Simulation summary

PET-OMat-S (machine-learned potential) run on Nb₄Ru₂CoCu [Amm2] finished: formation energy from the elements = -0.05 eV/atom